DFT results

r²SCAN gives rhombohedral BeNa2SbH in R3m, rhombohedral a ΔEf of -0.29 eV/atom. GGA-PBE gives orthorhombic ZnIr2Ru in Cmcm, orthorhombic a ΔEf of 0.11 eV/atom. r²SCAN gives rhombohedral Cs3SbF6 in R3, rhombohedral a ΔEf of -2.80 eV/atom. r2SCAN+D4 gives SbSe2I7 in P21/m a ΔEf of -0.07 eV/atom. GGA-PBE gives rhombohedral AlZn3PS3 in R3m, rhombohedral a ΔEf of -0.76 eV/atom. r²SCAN predicts that hexagonal PtScSi in P-62m, hexagonal has a ΔEf of -1.16 eV/atom. r²SCAN predicts that CaNiGeN in P4/nmm has a ΔEf of -0.74 eV/atom. r2SCAN+rVV10 predicts that monoclinic Hg3Cs2I8 in Cm, monoclinic has a ΔEf of -0.80 eV/atom. LDA gives Hg4TeS3 in P-43m a ΔEf of -0.22 eV/atom. r2SCAN+rVV10 gives HgTl3Bi in Imm2 a ΔEf of -0.02 eV/atom. SevenNet-l3i5 (machine-learned potential) gives orthorhombic Ru2SiP in Pmc21, orthorhombic a ΔEf of -0.60 eV/atom. r²SCAN gives hexagonal SnZn4KAs2 in P-6m2, hexagonal a ΔEf of -0.28 eV/atom. SCAN predicts that AlBN2 in P-6m2 (remark: doubtful: it includes the strain energy of another functional's geometry) has a ΔEf of -0.53 eV/atom. When AgO (P21/c) is measured, the formation enthalpy is -12.15 kJ/mol (298 K). GGA-PBE gives cubic AgO (silver(II) oxide) in Pm-3m, cubic a ΔEf of 0.17 eV/atom. r²SCAN predicts that orthorhombic CuPtFe in Imm2, orthorhombic has a ΔEf of -0.21 eV/atom. r2SCAN+U gives hexagonal Rh2AlFeO6 in P-6m2, hexagonal a ΔEf of -1.73 eV/atom. r2SCAN+rVV10 gives hexagonal IrSeCl in P63mc, hexagonal a ΔEf of -0.52 eV/atom. r2SCAN+rVV10 gives NdTmS3 in P21/m a ΔEf of -2.44 eV/atom. GGA-PBEsol predicts that Li2CuSb in F-43m has a ΔEf of -0.43 eV/atom. GGA-PBE gives rhombohedral Al7Rh6 in R-3m, rhombohedral a ΔEf of -0.99 eV/atom. r²SCAN predicts that orthorhombic Al4Ni2Lu13 in Immm, orthorhombic (ISPIN = 1) has a ΔEf of -0.13 eV/atom. r2SCAN+U predicts that tetragonal ZrFe3Sr4O12 in P4/mbm, tetragonal has a ΔEf of -2.58 eV/atom. BLYP predicts that trigonal AlAuTe2 in P3m1, trigonal has a ΔEf of -0.28 eV/atom. r2SCAN+rVV10 gives monoclinic TlAsS2 in P21/c, monoclinic a ΔEf of -0.33 eV/atom.